DFT results

[r2SCAN meta-GGA] ordered Cd₀.₅Hg₀.₅Se [P3m1], 4/4 superlattice: phonon thermal conductivity κ_ph in the plane normal to c at 300 K = 0.976 W/(m·K)